Simulation summary

When barium zinc oxide [P3<sub>1</sub>21, no. 152] is calculated with B3LYP, the unit cell volume (Z = 3) is 209.0 Å³ and the volume per atom is 17.42 Å³.
When Nb3Te [Pm-3n] is calculated with PET-MAD-S 1.6 (machine-learned potential), the volume of the unit cell (Z = 2) is 146.1 Å³ and the volume per atom is 18.26 Å³.
We ran rigid-ion Morse (force field) on CaZnGe<sub>2</sub>O<sub>6</sub> [R-3, no. 148] and found that its unit cell volume (hexagonal axes) is 370.0 Å³ and its number of formula units Z is 3.
When KCuSe [Cmcm, no. 63] is calculated with HSE12s, the unit cell volume is 342.9 Å³ and the number of formula units Z is 4.
When SrPdS [I4<sub>1</sub>md, no. 109] is calculated with vdW-DF2, the cell volume (Z = 4) is 287.2 Å³ and the volume per atom is 23.94 Å³.
When dipotassium telluride [Fm-3m, no. 225] is calculated with r2SCAN+rVV10, the unit cell volume (12 atoms) is 535.4 Å³.
When zinc-blende mercuric telluride is calculated with PET-MAD-S 1.6 (machine-learned potential), the unit cell volume is 284.8 Å³, the number of atoms in the cell is 8 and the volume per atom is 35.60 Å³.
When V<sub>3</sub>C [I-4, no. 82] is calculated with r²SCAN, the unit cell volume is 341.1 Å³ and the number of atoms in the cell is 32.
When La3Cu2Ga4 [C2/m] is calculated with r²SCAN, the conventional cell volume is 402.8 Å³ and the number of atoms in the cell is 18.
When LiScPb<sub>2</sub>O<sub>6</sub> [P-31m, no. 162] is calculated with r²SCAN, the volume of the unit cell (Z = 1) is 127.1 Å³.
When NbRuP [Pnma] is calculated with r²SCAN, the conventional cell volume is 169.0 Å³, the number of formula units Z is 4 and the volume per atom is 14.09 Å³.
When CoPtCu [P3m1] is calculated with PBEsol, the unit cell volume is 37.78 Å³, the number of atoms in the cell is 3 and the volume per atom is 12.59 Å³.
We ran r2SCAN+rVV10 on CsThS2F [P21/m] and found that its volume of the conventional unit cell is 309.4 Å³, its number of atoms in the cell is 10 and its volume per atom is 30.94 Å³.
We ran r2SCAN+rVV10 on Rb<sub>3</sub>BiCl<sub>6</sub> [Fm-3m, no. 225] and found that its unit-cell volume (40 atoms) is 1486 Å³.
When tristrontium magnesium disilicate [C2/c, no. 15] is calculated with r²SCAN, the volume of the conventional unit cell is 715.7 Å³ and the number of atoms in the cell is 56.
We ran r²SCAN on CdZn<sub>2</sub>SeS<sub>2</sub> [Cc, no. 9] and found that its unit-cell volume is 537.5 Å³, its number of atoms in the cell is 24 and its volume per atom is 22.39 Å³.
When α-trimagnesium dibismuthide [P-3m1, no. 164] is calculated with r²SCAN, the volume of the conventional unit cell is 139.6 Å³, the number of atoms in the cell is 5 and the volume per atom is 27.92 Å³.
We ran rVV10 on CaPb<sub>2</sub>Br<sub>5</sub>Cl [Cm, no. 8] and found that its unit-cell volume (18 atoms) is 591.4 Å³.
We ran r²SCAN on YTeS [Cmce, no. 64] and found that its unit cell volume (24 atoms) is 653.0 Å³ and its volume per atom is 27.21 Å³.
When KY<sub>3</sub>F<sub>10</sub> [Fm-3m, no. 225] is calculated with r²SCAN, the unit cell volume is 1537 Å³ and the number of formula units Z is 8.
We ran r2SCAN+rVV10 on KCaAs [P4/nmm, no. 129] and found that its cell volume is 196.6 Å³ and its number of atoms in the cell is 6.
We ran RPBE on Ag<sub>2</sub>CuSn [P3m1, no. 156] and found that its unit cell volume is 78.36 Å³ and its number of atoms in the cell is 4.
When MnFePtCo<sub>9</sub> [P3m1, no. 156] is calculated with PBEsol, the unit-cell volume is 131.9 Å³ and the number of atoms in the cell is 12.
We ran PBEsol on ZnCdIn<sub>4</sub>O<sub>8</sub> [F-43m, no. 216] and found that its volume of the unit cell is 741.2 Å³ and its number of formula units Z is 4.
We ran OFR2 on Au<sub>2</sub>CuPbTe<sub>4</sub> [I-42m, no. 121] and found that its volume of the unit cell (16 atoms) is 486.0 Å³ and its volume per atom is 30.38 Å³.
When Hf<sub>6</sub>BiSb [P-6m2, no. 187] is calculated with PBE, the conventional cell volume is 177.4 Å³, the number of formula units Z is 1 and the volume per atom is 22.18 Å³.
We ran PET-MAD-S 1.6 (machine-learned potential) on BeCdSn2P4 [I-4] and found that its unit cell volume is 361.7 Å³ and its number of atoms in the cell is 16.
We ran r²SCAN on Ta<sub>4</sub>FeGa [P4/mmm, no. 123] and found that its volume of the unit cell (Z = 1) is 98.64 Å³.
We ran LDA on Pd<sub>2</sub>Co<sub>2</sub>GeSi [P-6m2, no. 187] (remark: not the ground state) and found that its volume of the conventional unit cell (6 atoms) is 73.91 Å³.
When Mn<sub>3</sub>Ni<sub>3</sub>AsP<sub>2</sub> [P-6, no. 174] is calculated with PBE (remark: not the ground state), the unit cell volume is 107.3 Å³ and the number of atoms in the cell is 9.
We ran HSE06 on BaRu(SO4)2 [C2/m] and found that its cell volume V (Z = 2) is 340.3 Å³.
When alpha-molybdenum digermanide is calculated with PBEsol, the cell volume V is 185.7 Å³, the number of formula units Z is 4 and the volume per atom is 15.47 Å³.